Simulation summary

formula & symmetry & theory & result \\
\hline
BaAsN & C2/m, #12 & r2SCAN+rVV10 & PDOS(E_F) of barium 5d orbitals per eV per atom of Ba 0.34; PDOS(E_F) of arsenic 4s orbitals per eV per atom of As 0.048; PDOS(E_F) of arsenic 4p orbitals per eV per atom of As 0.33; PDOS(E_F) of nitrogen 2p orbitals per eV per atom of N 0.66 \\
InSn2 & Pnnm, #58 & DFT (PBEsol) & calculated density 6.630 g/cm^3; mean nearest-neighbour distance 2.937 Å; a-axis length 4.901 Å; b 7.712 Å; unit-cell parameter c 4.668 Å; ⟨d_NN⟩ (In site, 6-fold coordination) 2.950 Å \\